Simulation summary

Formula; Space group; Theory; C11 [GPa]; C12 [GPa]; C13 [GPa]; C33 [GPa]; C44 [GPa]; C14 [GPa]
ordered Hf0.5Zr0.5Mn2; R3m; r2SCAN meta-GGA; 203; 4.4; 12.7; 174; 75.9; 5.0